DFT results

- SrV2O2F8 (space group No. 12), holes: HSE06 with spin–orbit coupling (remark: The holes are so heavy that they may hop rather than move in bands, which the calculation assumes) 900 K Seebeck coefficient when doped to 1e+18 carriers per cubic centimeter 875 μV/K, 900 K Seebeck coefficient when doped to 1e+19 carriers per cubic centimeter 677 μV/K, 900 K Seebeck coefficient when doped to 1e+20 carriers per cubic centimeter 478 μV/K, 900 K Seebeck coefficient when doped to 1e+21 carriers per cubic centimeter 278 μV/K
- AgMgAlF6 (space group No. 163), holes: HSE06 with spin–orbit coupling (remark: The holes are so heavy that they may hop rather than move in bands, which the calculation assumes) 900 K Seebeck coefficient when doped to 1e+18 carriers per cubic centimeter 873 μV/K, 900 K Seebeck coefficient when doped to 1e+19 carriers per cubic centimeter 674 μV/K, 900 K Seebeck coefficient when doped to 1e+20 carriers per cubic centimeter 476 μV/K, 900 K Seebeck coefficient when doped to 1e+21 carriers per cubic centimeter 276 μV/K
- AgBiSeS (space group No. 186), holes: r²SCAN with spin–orbit coupling (remark: The undoped crystal's own electrons and holes change the coefficient by 10 μV/K or more up to 10¹⁹ per cm³ at 600 K and up to 10²⁰ at 900 K, and the second set's often at heavier doping and lower temperature too. Those values, of which some even have their sign reversed, hang on the gap, and on giving electrons and holes the same relaxation time. r2SCAN usually makes a gap too narrow. HSE06 gives these bands a gap of 0.85 eV) 900 K Seebeck coefficient when doped to 1e+18 carriers per cubic centimeter -185 μV/K, 900 K Seebeck coefficient when doped to 1e+19 carriers per cubic centimeter 117 μV/K, 900 K Seebeck coefficient when doped to 1e+20 carriers per cubic centimeter 410 μV/K, 900 K Seebeck coefficient when doped to 1e+21 carriers per cubic centimeter 225 μV/K
- C6H4BrCu2N5 (space group Cc), electrons: r²SCAN with spin–orbit coupling (remark: The undoped crystal's own electrons and holes change the coefficient by 10 μV/K or more up to 10¹⁸ per cm³ at 900 K, and the second set's often at heavier doping and lower temperature too. Those values hang on the gap, and on giving electrons and holes the same relaxation time. r2SCAN usually makes a gap too narrow; The electrons are so heavy that they may hop rather than move in bands, which the calculation assumes) 900 K Seebeck coefficient when doped to 1e+18 carriers per cubic centimeter -611 μV/K, 900 K Seebeck coefficient when doped to 1e+19 carriers per cubic centimeter -585 μV/K, 900 K Seebeck coefficient when doped to 1e+20 carriers per cubic centimeter -389 μV/K, 900 K Seebeck coefficient when doped to 1e+21 carriers per cubic centimeter -185 μV/K
- RbSnIO6 (space group No. 182), electrons: r²SCAN with spin–orbit coupling 900 K Seebeck coefficient when doped to 1e+18 carriers per cubic centimeter -579 μV/K, 900 K Seebeck coefficient when doped to 1e+19 carriers per cubic centimeter -382 μV/K, 900 K Seebeck coefficient when doped to 1e+20 carriers per cubic centimeter -195 μV/K, 900 K Seebeck coefficient when doped to 1e+21 carriers per cubic centimeter -62 μV/K
- NaBr·2H2O (space group P21/c), electrons: HSE06 with spin–orbit coupling 900 K Seebeck coefficient when doped to 1e+18 carriers per cubic centimeter -528 μV/K, 900 K Seebeck coefficient when doped to 1e+19 carriers per cubic centimeter -331 μV/K, 900 K Seebeck coefficient when doped to 1e+20 carriers per cubic centimeter -152 μV/K
- PZT 50/50 (Pb2ZrTiO6) (space group No. 8), holes: HSE06 with spin–orbit coupling 900 K Seebeck coefficient when doped to 1e+18 carriers per cubic centimeter 631 μV/K, 900 K Seebeck coefficient when doped to 1e+19 carriers per cubic centimeter 435 μV/K, 900 K Seebeck coefficient when doped to 1e+20 carriers per cubic centimeter 254 μV/K, 900 K Seebeck coefficient when doped to 1e+21 carriers per cubic centimeter 130 μV/K
- Cs3ReO5 (space group Cmcm), holes: HSE06 with spin–orbit coupling (remark: The holes are so heavy that they may hop rather than move in bands, which the calculation assumes) 900 K Seebeck coefficient when doped to 1e+18 carriers per cubic centimeter 848 μV/K, 900 K Seebeck coefficient when doped to 1e+19 carriers per cubic centimeter 650 μV/K, 900 K Seebeck coefficient when doped to 1e+20 carriers per cubic centimeter 451 μV/K, 900 K Seebeck coefficient when doped to 1e+21 carriers per cubic centimeter 251 μV/K
- AlVMoO7 (space group No. 62), holes: r²SCAN with spin–orbit coupling 900 K Seebeck coefficient when doped to 1e+18 carriers per cubic centimeter 821 μV/K, 900 K Seebeck coefficient when doped to 1e+19 carriers per cubic centimeter 623 μV/K, 900 K Seebeck coefficient when doped to 1e+20 carriers per cubic centimeter 425 μV/K, 900 K Seebeck coefficient when doped to 1e+21 carriers per cubic centimeter 232 μV/K
- La4Ge3 (space group No. 220), holes: HSE06 with spin–orbit coupling 900 K Seebeck coefficient when doped to 1e+18 carriers per cubic centimeter 36 μV/K, 900 K Seebeck coefficient when doped to 1e+19 carriers per cubic centimeter 41 μV/K, 900 K Seebeck coefficient when doped to 1e+20 carriers per cubic centimeter 75 μV/K, 900 K Seebeck coefficient when doped to 1e+21 carriers per cubic centimeter 59 μV/K
- antiperovskite Mg3AsN (space group No. 221), holes: HSE06 with spin–orbit coupling 900 K Seebeck coefficient when doped to 1e+18 carriers per cubic centimeter 640 μV/K, 900 K Seebeck coefficient when doped to 1e+19 carriers per cubic centimeter 442 μV/K, 900 K Seebeck coefficient when doped to 1e+20 carriers per cubic centimeter 257 μV/K, 900 K Seebeck coefficient when doped to 1e+21 carriers per cubic centimeter 133 μV/K
- Ag2CdGeTe2Se2 (space group No. 42), electrons: HSE06 with spin–orbit coupling 900 K Seebeck coefficient when doped to 1e+18 carriers per cubic centimeter -196 μV/K, 900 K Seebeck coefficient when doped to 1e+19 carriers per cubic centimeter -190 μV/K, 900 K Seebeck coefficient when doped to 1e+20 carriers per cubic centimeter -115 μV/K
- CuInSiTe4 (space group No. 82), holes: HSE06 with spin–orbit coupling 900 K Seebeck coefficient when doped to 1e+18 carriers per cubic centimeter 654 μV/K, 900 K Seebeck coefficient when doped to 1e+19 carriers per cubic centimeter 458 μV/K, 900 K Seebeck coefficient when doped to 1e+20 carriers per cubic centimeter 276 μV/K, 900 K Seebeck coefficient when doped to 1e+21 carriers per cubic centimeter 126 μV/K
- CaBi2O4 (space group No. 15), electrons: HSE06 hybrid DFT 900 K Seebeck coefficient when doped to 1e+18 carriers per cubic centimeter -684 μV/K, 900 K Seebeck coefficient when doped to 1e+19 carriers per cubic centimeter -486 μV/K, 900 K Seebeck coefficient when doped to 1e+20 carriers per cubic centimeter -291 μV/K, 900 K Seebeck coefficient when doped to 1e+21 carriers per cubic centimeter -106 μV/K
- NaSnP (space group No. 186), holes: HSE06 with spin–orbit coupling 900 K Seebeck coefficient when doped to 1e+18 carriers per cubic centimeter 549 μV/K, 900 K Seebeck coefficient when doped to 1e+19 carriers per cubic centimeter 465 μV/K, 900 K Seebeck coefficient when doped to 1e+20 carriers per cubic centimeter 268 μV/K, 900 K Seebeck coefficient when doped to 1e+21 carriers per cubic centimeter 86 μV/K
- matlockite-type bismuth oxyiodide, electrons: HSE06 with spin–orbit coupling 900 K Seebeck coefficient when doped to 1e+18 carriers per cubic centimeter -554 μV/K, 900 K Seebeck coefficient when doped to 1e+19 carriers per cubic centimeter -356 μV/K, 900 K Seebeck coefficient when doped to 1e+20 carriers per cubic centimeter -165 μV/K, 900 K Seebeck coefficient when doped to 1e+21 carriers per cubic centimeter -74 μV/K
- In7AlP8 (space group No. 216), holes: r²SCAN with spin–orbit coupling 900 K Seebeck coefficient when doped to 1e+18 carriers per cubic centimeter 696 μV/K, 900 K Seebeck coefficient when doped to 1e+19 carriers per cubic centimeter 499 μV/K, 900 K Seebeck coefficient when doped to 1e+20 carriers per cubic centimeter 303 μV/K, 900 K Seebeck coefficient when doped to 1e+21 carriers per cubic centimeter 122 μV/K
- Ba2RhTeO6 (space group No. 166), holes: r²SCAN with spin–orbit coupling (remark: The undoped crystal's own electrons and holes change the coefficient by 10 μV/K or more up to 10¹⁸ per cm³ at 900 K, and the second set's often at heavier doping and lower temperature too. Those values hang on the gap, and on giving electrons and holes the same relaxation time. r2SCAN usually makes a gap too narrow. HSE06 gives these bands a gap of 1.47 eV) 900 K Seebeck coefficient when doped to 1e+18 carriers per cubic centimeter 421 μV/K, 900 K Seebeck coefficient when doped to 1e+19 carriers per cubic centimeter 349 μV/K, 900 K Seebeck coefficient when doped to 1e+20 carriers per cubic centimeter 165 μV/K
- lithium fluorosulfonate (LiSO3F) (space group No. 12), electrons: HSE06 with spin–orbit coupling 900 K Seebeck coefficient when doped to 1e+18 carriers per cubic centimeter -577 μV/K, 900 K Seebeck coefficient when doped to 1e+19 carriers per cubic centimeter -380 μV/K, 900 K Seebeck coefficient when doped to 1e+20 carriers per cubic centimeter -192 μV/K
- Sr3ScRhO6 (space group No. 167), electrons: r²SCAN with spin–orbit coupling (remark: The electrons are so heavy that they may hop rather than move in bands, which the calculation assumes) 900 K Seebeck coefficient when doped to 1e+18 carriers per cubic centimeter -874 μV/K, 900 K Seebeck coefficient when doped to 1e+19 carriers per cubic centimeter -676 μV/K, 900 K Seebeck coefficient when doped to 1e+20 carriers per cubic centimeter -478 μV/K, 900 K Seebeck coefficient when doped to 1e+21 carriers per cubic centimeter -278 μV/K
- tetragonal scheelite BiVO4 (space group I41/a), holes: r²SCAN with spin–orbit coupling 900 K Seebeck coefficient when doped to 1e+18 carriers per cubic centimeter 794 μV/K, 900 K Seebeck coefficient when doped to 1e+19 carriers per cubic centimeter 595 μV/K, 900 K Seebeck coefficient when doped to 1e+20 carriers per cubic centimeter 397 μV/K, 900 K Seebeck coefficient when doped to 1e+21 carriers per cubic centimeter 198 μV/K
- Sr2(NO3)(OH)3 (space group No. 189), holes: HSE06 with spin–orbit coupling (remark: The holes are so heavy that they may hop rather than move in bands, which the calculation assumes) 900 K Seebeck coefficient when doped to 1e+18 carriers per cubic centimeter 892 μV/K, 900 K Seebeck coefficient when doped to 1e+19 carriers per cubic centimeter 694 μV/K, 900 K Seebeck coefficient when doped to 1e+20 carriers per cubic centimeter 496 μV/K, 900 K Seebeck coefficient when doped to 1e+21 carriers per cubic centimeter 297 μV/K
- Y3PO3 (space group No. 12), electrons: HSE06 with spin–orbit coupling 900 K Seebeck coefficient when doped to 1e+18 carriers per cubic centimeter -806 μV/K, 900 K Seebeck coefficient when doped to 1e+19 carriers per cubic centimeter -608 μV/K, 900 K Seebeck coefficient when doped to 1e+20 carriers per cubic centimeter -410 μV/K, 900 K Seebeck coefficient when doped to 1e+21 carriers per cubic centimeter -213 μV/K
- BaSrO2 (space group No. 166), electrons: HSE06 with spin–orbit coupling 900 K Seebeck coefficient when doped to 1e+18 carriers per cubic centimeter -659 μV/K, 900 K Seebeck coefficient when doped to 1e+19 carriers per cubic centimeter -461 μV/K, 900 K Seebeck coefficient when doped to 1e+20 carriers per cubic centimeter -267 μV/K, 900 K Seebeck coefficient when doped to 1e+21 carriers per cubic centimeter -101 μV/K
- CaLa2Ta2N6 (space group I4/mmm), electrons: HSE06 with spin–orbit coupling 900 K Seebeck coefficient when doped to 1e+18 carriers per cubic centimeter -427 μV/K, 900 K Seebeck coefficient when doped to 1e+19 carriers per cubic centimeter -390 μV/K, 900 K Seebeck coefficient when doped to 1e+20 carriers per cubic centimeter -214 μV/K, 900 K Seebeck coefficient when doped to 1e+21 carriers per cubic centimeter -79 μV/K
- Ag2MgSnS4 (space group No. 111), electrons: r²SCAN with spin–orbit coupling (remark: The undoped crystal's own electrons and holes change the coefficient by 10 μV/K or more up to 10¹⁸ per cm³ at 900 K, and the second set's often at heavier doping and lower temperature too. Those values hang on the gap, and on giving electrons and holes the same relaxation time. r2SCAN usually makes a gap too narrow. HSE06 gives these bands a gap of 1.58 eV) 900 K Seebeck coefficient when doped to 1e+18 carriers per cubic centimeter -485 μV/K, 900 K Seebeck coefficient when doped to 1e+19 carriers per cubic centimeter -319 μV/K, 900 K Seebeck coefficient when doped to 1e+20 carriers per cubic centimeter -156 μV/K
- SiAsSe3 (space group R-3), holes: r²SCAN with spin–orbit coupling 900 K Seebeck coefficient when doped to 1e+18 carriers per cubic centimeter 626 μV/K, 900 K Seebeck coefficient when doped to 1e+19 carriers per cubic centimeter 430 μV/K, 900 K Seebeck coefficient when doped to 1e+20 carriers per cubic centimeter 236 μV/K, 900 K Seebeck coefficient when doped to 1e+21 carriers per cubic centimeter 76 μV/K
- HgZn3Se4 (space group No. 31), electrons: HSE06 with spin–orbit coupling 900 K Seebeck coefficient when doped to 1e+18 carriers per cubic centimeter -369 μV/K, 900 K Seebeck coefficient when doped to 1e+19 carriers per cubic centimeter -184 μV/K, 900 K Seebeck coefficient when doped to 1e+20 carriers per cubic centimeter -62 μV/K
- BaCu2GeSeS3 (space group P1), electrons: r²SCAN with spin–orbit coupling (remark: The undoped crystal's own electrons and holes change the coefficient by 10 μV/K or more up to 10¹⁸ per cm³ at 900 K, and the second set's often at heavier doping and lower temperature too. Those values hang on the gap, and on giving electrons and holes the same relaxation time. r2SCAN usually makes a gap too narrow. HSE06 gives these bands a gap of 1.60 eV) 900 K Seebeck coefficient when doped to 1e+18 carriers per cubic centimeter -445 μV/K, 900 K Seebeck coefficient when doped to 1e+19 carriers per cubic centimeter -343 μV/K, 900 K Seebeck coefficient when doped to 1e+20 carriers per cubic centimeter -163 μV/K, 900 K Seebeck coefficient when doped to 1e+21 carriers per cubic centimeter -67 μV/K
- laurionite-type lead hydroxyiodide, holes: r²SCAN with spin–orbit coupling 900 K Seebeck coefficient when doped to 1e+18 carriers per cubic centimeter 789 μV/K, 900 K Seebeck coefficient when doped to 1e+19 carriers per cubic centimeter 590 μV/K, 900 K Seebeck coefficient when doped to 1e+20 carriers per cubic centimeter 394 μV/K, 900 K Seebeck coefficient when doped to 1e+21 carriers per cubic centimeter 208 μV/K
- CaGaAlSe4 (space group No. 125), holes: HSE06 with spin–orbit coupling 900 K Seebeck coefficient when doped to 1e+18 carriers per cubic centimeter 719 μV/K, 900 K Seebeck coefficient when doped to 1e+19 carriers per cubic centimeter 521 μV/K, 900 K Seebeck coefficient when doped to 1e+20 carriers per cubic centimeter 324 μV/K, 900 K Seebeck coefficient when doped to 1e+21 carriers per cubic centimeter 140 μV/K
- Na3BiO4 (space group No. 13), electrons: HSE06 with spin–orbit coupling 900 K Seebeck coefficient when doped to 1e+18 carriers per cubic centimeter -530 μV/K, 900 K Seebeck coefficient when doped to 1e+19 carriers per cubic centimeter -334 μV/K, 900 K Seebeck coefficient when doped to 1e+20 carriers per cubic centimeter -154 μV/K